Calculated properties

Calculations on Zr2Ni2InBi in I-42d (temperature: 900, bands: hse06, doping: 19) with Boltzmann transport at a constant relaxation time (r²SCAN's bands fitted to HSE06's, with spin-orbit coupling) yield a Seebeck coefficient with 10¹⁹ electrons per cm³ at 900 K from the bands alone of -254 μV/K, a conductivity mass with 10¹⁹ electrons per cm³ at 900 K of 0.53 mₑ, a complexity factor with 10¹⁹ electrons per cm³ at 900 K of 3.6, a peak power factor with electrons at 900 K for 10 fs of 52.1 μW/(cm K²), a peak power factor with electrons at 900 K for 10 fs along the best axis of 55.2 μW/(cm K²) and a ratio of the best axis's peak power factor with electrons at 900 K to the worst axis's at that doping of 1.2.